First-principles data

formula; symmetry; theory; result
VCuGa2; P4/mmm; r2SCAN; "distance to the convex hull 23 meV/atom; cohesive energy per atom 3.78 eV per atom; total density of states (TDOS) at E_F 0.20 per eV per atom; band value of the electronic specific heat coefficient 1.88 mJ/(mol K²); D_calc 7.82 g/cc"
Ti3Mo13; Amm2; r2SCAN; "distance to the convex hull 29 meV/atom; cohesive energy per atom 5.55 eV per atom; total density of states (TDOS) at E_F 0.53 per eV per atom; band value of the electronic specific heat coefficient 20.2 mJ/(mol K²); D_calc 9.25 g/cc"
Cs(NH3)2Te; C2/c; r²SCAN+rVV10; "distance to the convex hull 18 meV/atom; cohesive energy per atom 3.18 eV per atom; total density of states (TDOS) at E_F 0.013 per eV per atom; band value of the electronic specific heat coefficient 0.3 mJ/(mol K²); D_calc 3.31 g/cc; E_form (SOC) -0.493 eV per atom"
RhPd3Pt4; Immm; r2SCAN; "distance to the convex hull 64 meV/atom; cohesive energy per atom 5.03 eV per atom; total density of states (TDOS) at E_F 1.18 per eV per atom; band value of the electronic specific heat coefficient 22.32 mJ/(mol K²); D_calc 16.5 g/cc; E_form (SOC) 0.030 eV per atom"
ScRh2Si; I4/mmm; r2SCAN; "distance to the convex hull 69 meV/atom; cohesive energy per atom 5.90 eV per atom; total density of states (TDOS) at E_F 0.27 per eV per atom; band value of the electronic specific heat coefficient 2.52 mJ/(mol K²); D_calc 8.08 g/cc"
Y3RuGa3Si2; P-62m; r2SCAN; "distance to the convex hull 102 meV/atom; cohesive energy per atom 4.81 eV per atom; total density of states (TDOS) at E_F 0.34 per eV per atom; band value of the electronic specific heat coefficient 7.11 mJ/(mol K²); D_calc 6.07 g/cc"
TaNbO4; Cmmm; r2SCAN; "distance to the convex hull 96 meV/atom; cohesive energy per atom 7.08 eV per atom; total density of states (TDOS) at E_F 0.45 per eV per atom; band value of the electronic specific heat coefficient 6.30 mJ/(mol K²); D_calc 7.95 g/cc; E_form (SOC) -2.782 eV per atom"
CaUSbO2; I4mm; r2SCAN; "distance to the convex hull 31 meV/atom; cohesive energy per atom 5.78 eV per atom; total density of states (TDOS) at E_F 0.30 per eV per atom; band value of the electronic specific heat coefficient 3.50 mJ/(mol K²); D_calc 7.25 g/cc; E_form (SOC) -2.644 eV per atom"
NiCu2; Cm; r2SCAN; "distance to the convex hull 42 meV/atom; cohesive energy per atom 4.11 eV per atom; total density of states (TDOS) at E_F 0.53 per eV per atom; band value of the electronic specific heat coefficient 3.78 mJ/(mol K²); D_calc 9.30 g/cc"
Ge5Se6; C2/m; r2SCAN; "distance to the convex hull 113 meV/atom; cohesive energy per atom 3.29 eV per atom; total density of states (TDOS) at E_F 0.38 per eV per atom; band value of the electronic specific heat coefficient 9.9 mJ/(mol K²); D_calc 5.54 g/cc"
MgPd8Sb2; Immm; r2SCAN; "distance to the convex hull 8 meV/atom; cohesive energy per atom 4.07 eV per atom; total density of states (TDOS) at E_F 0.29 per eV per atom; band value of the electronic specific heat coefficient 7.4 mJ/(mol K²); D_calc 10.21 g/cc; E_form (SOC) -0.462 eV per atom"
CaMg14Ti; Pm; r2SCAN; "distance to the convex hull 86 meV/atom; cohesive energy per atom 1.86 eV per atom; total density of states (TDOS) at E_F 0.39 per eV per atom; band value of the electronic specific heat coefficient 14.9 mJ/(mol K²); D_calc 1.91 g/cc"
Y4Rh7Sn6; Im-3m; r2SCAN; "distance to the convex hull 0.0 meV/atom; cohesive energy per atom 5.23 eV per atom; total density of states (TDOS) at E_F 0.49 per eV per atom; band value of the electronic specific heat coefficient 19.7 mJ/(mol K²); D_calc 8.91 g/cc; E_form (SOC) -0.863 eV per atom"
ScZr2; P6/mmm; r2SCAN; "distance to the convex hull 11 meV/atom; cohesive energy per atom 5.14 eV per atom; total density of states (TDOS) at E_F 1.04 per eV per atom; band value of the electronic specific heat coefficient 7.35 mJ/(mol K²); D_calc 5.47 g/cc"
Ag3Cl8; C2/m; r²SCAN+rVV10; "distance to the convex hull 45 meV/atom; cohesive energy per atom 2.28 eV per atom; total density of states (TDOS) at E_F 0.11 per eV per atom; band value of the electronic specific heat coefficient 2.9 mJ/(mol K²); D_calc 3.73 g/cc"
HfWMn4; F-43m; r2SCAN; "distance to the convex hull 116 meV/atom; cohesive energy per atom 4.52 eV per atom; total density of states (TDOS) at E_F 0.70 per eV per atom; band value of the electronic specific heat coefficient 9.90 mJ/(mol K²); D_calc 11 g/cc; E_form (SOC) 0.022 eV per atom"
Sr2Pt3Zn4Ga; P-4m2; r2SCAN; "distance to the convex hull 61 meV/atom; cohesive energy per atom 3.59 eV per atom; total density of states (TDOS) at E_F 0.41 per eV per atom; band value of the electronic specific heat coefficient 9.6 mJ/(mol K²); D_calc 9.24 g/cc; E_form (SOC) -0.631 eV per atom"
Gd2SBr2; R-3m; r²SCAN+rVV10; "distance to the convex hull 0.0 meV/atom; cohesive energy per atom 5.05 eV per atom; total density of states (TDOS) at E_F 0.21 per eV per atom; band value of the electronic specific heat coefficient 2.50 mJ/(mol K²); D_calc 6.30 g/cc"
Sc5SiSe4; I4/m; r2SCAN; "distance to the convex hull 4 meV/atom; cohesive energy per atom 5.16 eV per atom; total density of states (TDOS) at E_F 0.48 per eV per atom; band value of the electronic specific heat coefficient 11.3 mJ/(mol K²); D_calc 4.61 g/cc"
Mg6IrPt5; Cmmm; r2SCAN; "distance to the convex hull 14 meV/atom; cohesive energy per atom 4.63 eV per atom; total density of states (TDOS) at E_F 0.25 per eV per atom; band value of the electronic specific heat coefficient 7.0 mJ/(mol K²); D_calc 11.87 g/cc; E_form (SOC) -0.775 eV per atom"
La2RhPt3Sn4; P-4m2; r2SCAN; "distance to the convex hull 16 meV/atom; cohesive energy per atom 5.28 eV per atom; total density of states (TDOS) at E_F 0.56 per eV per atom; band value of the electronic specific heat coefficient 13.2 mJ/(mol K²); D_calc 10.63 g/cc; E_form (SOC) -0.924 eV per atom"
HfNb2Be9; R-3m; r2SCAN; "distance to the convex hull 0.0 meV/atom; cohesive energy per atom 4.71 eV per atom; total density of states (TDOS) at E_F 0.32 per eV per atom; band value of the electronic specific heat coefficient 9.1 mJ/(mol K²); D_calc 5.68 g/cc; E_form (SOC) -0.258 eV per atom"
Ti8Au2C3N3; P-3m1; r2SCAN; "distance to the convex hull 46 meV/atom; cohesive energy per atom 6.33 eV per atom; total density of states (TDOS) at E_F 0.22 per eV per atom; band value of the electronic specific heat coefficient 8.2 mJ/(mol K²); D_calc 7.59 g/cc; E_form (SOC) -1.243 eV per atom"
IrNb3S8; C2/m; r²SCAN+rVV10; "distance to the convex hull 101 meV/atom; cohesive energy per atom 5.34 eV per atom; total density of states (TDOS) at E_F 0.26 per eV per atom; band value of the electronic specific heat coefficient 7.4 mJ/(mol K²); D_calc 5.23 g/cc; E_form (SOC) -0.966 eV per atom"
Mg3Ir2Si3; Pnma; r2SCAN; "distance to the convex hull 67 meV/atom; cohesive energy per atom 4.71 eV per atom; total density of states (TDOS) at E_F 0.26 per eV per atom; band value of the electronic specific heat coefficient 4.88 mJ/(mol K²); D_calc 6.61 g/cc; E_form (SOC) -0.532 eV per atom"
Ca4Rh; I41/amd; r2SCAN; "distance to the convex hull 3 meV/atom; cohesive energy per atom 3.00 eV per atom; total density of states (TDOS) at E_F 0.54 per eV per atom; band value of the electronic specific heat coefficient 6.35 mJ/(mol K²); D_calc 2.57 g/cc"
Fe3Al2Si; P-3m1; r2SCAN; "distance to the convex hull 66 meV/atom; cohesive energy per atom 4.51 eV per atom; total density of states (TDOS) at E_F 0.46 per eV per atom; band value of the electronic specific heat coefficient 6.54 mJ/(mol K²); D_calc 6.17 g/cc"
NiPdCuAl; F-43m; r2SCAN; "distance to the convex hull 63 meV/atom; cohesive energy per atom 4.51 eV per atom; total density of states (TDOS) at E_F 0.50 per eV per atom; band value of the electronic specific heat coefficient 4.72 mJ/(mol K²); D_calc 8.49 g/cc"
GdPd2Si2; I4/mmm; r2SCAN; "distance to the convex hull 0.0 meV/atom; cohesive energy per atom 5.27 eV per atom; total density of states (TDOS) at E_F 0.43 per eV per atom; band value of the electronic specific heat coefficient 5.05 mJ/(mol K²); D_calc 8.25 g/cc"
Mg2Ni3Sn2; R3m; r2SCAN; "distance to the convex hull 0.0 meV/atom; cohesive energy per atom 3.69 eV per atom; total density of states (TDOS) at E_F 0.49 per eV per atom; band value of the electronic specific heat coefficient 8.12 mJ/(mol K²); D_calc 6.86 g/cc; E_form (SOC) -0.276 eV per atom"
Sr2Rh2As2N; C2/m; r2SCAN; "distance to the convex hull 81 meV/atom; cohesive energy per atom 4.38 eV per atom; total density of states (TDOS) at E_F 0.71 per eV per atom; band value of the electronic specific heat coefficient 11.62 mJ/(mol K²); D_calc 6.49 g/cc"
CaNb4O8; Cm; r2SCAN; "distance to the convex hull 0.0 meV/atom; cohesive energy per atom 6.76 eV per atom; total density of states (TDOS) at E_F 0.23 per eV per atom; band value of the electronic specific heat coefficient 6.9 mJ/(mol K²); D_calc 5.60 g/cc"